Simulation summary

Q: What does r2SCAN+D4 give for C18H10Te4 in P-1 (at 1.5 GPa)?
A: The volume per atom is 11.9 Å^3/atom.